Crystal; Space group; Case; Functional; Remark; Result
HoOs2Si2; No. 139; -; r2SCAN; 4f levels left out; "energy above the convex hull 0.0 meV/atom; DOS at the Fermi level 0.51 per eV per atom; γ_bare 6.00 mJ/(mol K²); ρ 12.1 g/cm3; DFT+SOC formation energy -0.792 eV/atom"
V3Ni5; No. 65; -; r2SCAN; -; "energy above the convex hull 67 meV/atom; cohesive energy 4.81 eV/atom; DOS at the Fermi level 0.78 per eV per atom; γ_bare 14.80 mJ/(mol K²); ρ 8.17 g/cm3"
Hf3CPN; No. 164; -; r2SCAN; -; "energy above the convex hull 112 meV/atom; cohesive energy 7.22 eV/atom; DOS at the Fermi level 0.24 per eV per atom; γ_bare 3.42 mJ/(mol K²); ρ 11.81 g/cm3; DFT+SOC formation energy -1.410 eV/atom"
SrAg4In6; No. 187; -; r2SCAN; -; "energy above the convex hull 25 meV/atom; cohesive energy 2.72 eV/atom; DOS at the Fermi level 0.38 per eV per atom; γ_bare 9.9 mJ/(mol K²); ρ 7.77 g/cm3"
ordered W0.25Mo0.75; No. 225; -; r2SCAN; -; "energy above the convex hull 1 meV/atom; cohesive energy 6.22 eV/atom; DOS at the Fermi level 0.53 per eV per atom; γ_bare 1.25 mJ/(mol K²); ρ 12.47 g/cm3; DFT+SOC formation energy 0.003 eV/atom"
BaSr2RhO5; No. 71; -; PBEsol+DMFT; -; Sommerfeld coefficient γ 19.863 mJ/(mol K²)
CoWBO6; No. 5; -; PET-MAD, harmonic, at constant volume, on a structure that the potential relaxed and DFT didn't; -; harmonic heat capacity at 298 K by a learned potential 148.5 J/(mol K)
In2GeTe; No. 122; -; r2SCAN+rVV10; -; "C_v(50 K) 46.4 J/(mol K); C_v(100 K) 75.2 J/(mol K); C_v(200 K) 92.0 J/(mol K); C_v(298 K) 96.0 J/(mol K); C_v(600 K) 98.8 J/(mol K); C_v(1000 K) 99.6 J/(mol K)"
Ba(BrO3)2; No. 15; -; r2SCAN; -; "C_v(50 K) 55.8 J/(mol K); C_v(100 K) 102.6 J/(mol K); C_v(200 K) 148.5 J/(mol K); C_v(298 K) 174.6 J/(mol K); C_v(600 K) 207.0 J/(mol K); C_v(1000 K) 217.8 J/(mol K)"
Y2PtZn3; No. 25; -; r2SCAN; -; "energy above the convex hull 36 meV/atom; cohesive energy 3.77 eV/atom; DOS at the Fermi level 0.55 per eV per atom; γ_bare 7.86 mJ/(mol K²); ρ 7.88 g/cm3; DFT+SOC formation energy -0.703 eV/atom"
TaMo5; No. 65; -; r2SCAN; -; "energy above the convex hull 6 meV/atom; cohesive energy 6.11 eV/atom; DOS at the Fermi level 0.46 per eV per atom; γ_bare 6.54 mJ/(mol K²); ρ 11.45 g/cm3; DFT+SOC formation energy -0.092 eV/atom"
Y4IrGa3; No. 25; -; r2SCAN; -; "energy above the convex hull 36 meV/atom; cohesive energy 4.79 eV/atom; DOS at the Fermi level 0.77 per eV per atom; γ_bare 14.48 mJ/(mol K²); ρ 6.77 g/cm3; DFT+SOC formation energy -0.771 eV/atom"
CeTh3N4; No. 65; -; r2SCAN; -; "energy above the convex hull 1 meV/atom; cohesive energy 6.85 eV/atom; DOS at the Fermi level 0.47 per eV per atom; γ_bare 8.80 mJ/(mol K²); ρ 10.8 g/cm3; DFT+SOC formation energy -1.732 eV/atom"
Ta6RhPd; No. 200; -; r2SCAN; -; "energy above the convex hull 21 meV/atom; cohesive energy 7.42 eV/atom; DOS at the Fermi level 0.63 per eV per atom; γ_bare 11.92 mJ/(mol K²); ρ 15.75 g/cm3; DFT+SOC formation energy -0.263 eV/atom"
V8Al3; No. 12; -; r2SCAN+DMFT at 600 K with a fixed double counting; -; "smaller of the magnetic-ion shares of the valence and conduction band edge states in DMFT, taken as 0 when no gap exists or a wide band sets it 0.00 %; electronic heat capacity coefficient by DMFT 33.1 mJ/(mol K²)"
LiCoN; No. 31; -; PBEsol+DMFT; -; Sommerfeld coefficient γ 5.775 mJ/(mol K²)
Sr2FeIrO6; No. 14; -; r2SCAN+U; -; "energy above the convex hull 0.0 meV/atom; DOS at the Fermi level 0.23 per eV per atom; γ_bare 5.5 mJ/(mol K²); ρ 7.08 g/cm3; DFT+SOC formation energy -2.170 eV/atom"
CaMg30VO32; No. 123; -; r2SCAN+U; -; "vibrational entropy at 50 K 6 J/(mol K); vibrational entropy at 100 K 90 J/(mol K); vibrational entropy at 200 K 474 J/(mol K); vibrational entropy at 298 K 890 J/(mol K); vibrational entropy at 600 K 1837 J/(mol K); vibrational entropy at 1000 K 2611 J/(mol K)"
amorphous Ge50Se25S25 (at.%); -; -; r2SCAN+rVV10; a learned potential made the glass; "S_vib at T = 300 K 4.35 k_B per atom; phonon zero-point energy 31.7 meV/atom"
Nb4VW3; No. 59; -; r2SCAN; -; "energy above the convex hull 44 meV/atom; cohesive energy 6.80 eV/atom; DOS at the Fermi level 0.88 per eV per atom; γ_bare 16.64 mJ/(mol K²); ρ 12.22 g/cm3; DFT+SOC formation energy -0.006 eV/atom"
TiMn4Pt15; No. 123; -; r2SCAN; -; "energy above the convex hull 2 meV/atom; cohesive energy 5.75 eV/atom; DOS at the Fermi level 0.70 per eV per atom; γ_bare 33.2 mJ/(mol K²); ρ 17.72 g/cm3; DFT+SOC formation energy -0.583 eV/atom"
MnCr3Se8; No. 166; -; r2SCAN+rVV10; -; "energy above the convex hull 35 meV/atom; cohesive energy 3.68 eV/atom; DOS at the Fermi level 0.42 per eV per atom; γ_bare 12.0 mJ/(mol K²); ρ 5.56 g/cm3"
KMnN2; No. 64; -; r2SCAN; -; "energy above the convex hull 22 meV/atom; cohesive energy 3.79 eV/atom; DOS at the Fermi level 0.20 per eV per atom; γ_bare 1.84 mJ/(mol K²); ρ 3.23 g/cm3"
Ti3Pt2In3; P-62m; -; r2SCAN; -; "energy above the convex hull 0.0 meV/atom; cohesive energy 4.72 eV/atom; DOS at the Fermi level 0.34 per eV per atom; γ_bare 6.32 mJ/(mol K²); ρ 10.07 g/cm3; DFT+SOC formation energy -0.637 eV/atom"
ordered Sc1.5Ga0.5N; No. 194; temperature: 300; self-consistent phonons (a learned potential corrected by r2SCAN, on DFT's structure as the potential relaxed it when warm); -; "vibrational entropy at 300 K by SCPH in a potential corrected to r2SCAN 63.6 J/(mol K); dynamical stabilization temperature (SCPH, r2SCAN-corrected potential) 0.0 K; degree of anharmonicity σ at 300 K from SCPH with a machine-learned potential corrected to r2SCAN, neglecting zero-point vibrations 0.17"
Co6ZnAl5; No. 65; -; r2SCAN; -; "energy above the convex hull 28 meV/atom; cohesive energy 4.41 eV/atom; DOS at the Fermi level 0.20 per eV per atom; γ_bare 5.5 mJ/(mol K²); ρ 6.80 g/cm3"
MoSnPt3Se10; No. 156; -; PBEsol+DMFT; -; Sommerfeld coefficient γ 5.58 mJ/(mol K²)
Ti6IrAl; No. 38; -; r2SCAN; -; "energy above the convex hull 61 meV/atom; cohesive energy 5.25 eV/atom; DOS at the Fermi level 0.52 per eV per atom; γ_bare 9.76 mJ/(mol K²); ρ 6.46 g/cm3; DFT+SOC formation energy -0.396 eV/atom"
InAl2P3; No. 31; -; r2SCAN; -; "minimum optical phonon frequency ω_min at the Γ point (imaginary modes negative) 64.23 cm⁻¹; mean coefficient of linear thermal expansion at T = 300 K 3.562 10⁻⁶/K; macroscopic Grüneisen parameter at 300 K 0.554; constant-pressure heat capacity at 300 K 127.38 J/(mol K); S(298.15 K) 145.74 J/(mol K)"
Zn2SnGeAs4; No. 82; -; r2SCAN; -; "C_v(50 K) 60.8 J/(mol K); C_v(100 K) 125.6 J/(mol K); C_v(200 K) 174.4 J/(mol K); C_v(298 K) 187.2 J/(mol K); C_v(600 K) 196.8 J/(mol K); C_v(1000 K) 198.4 J/(mol K)"
NbRuRhGe; I-4m2; -; r2SCAN; -; "energy above the convex hull 53 meV/atom; cohesive energy 5.98 eV/atom; DOS at the Fermi level 0.28 per eV per atom; γ_bare 2.64 mJ/(mol K²); ρ 10.42 g/cm3"
amorphous Fe66B34; -; -; r2SCAN; a learned potential made the glass; "S_vib at T = 300 K 2.56 k_B per atom; phonon zero-point energy 58.6 meV/atom"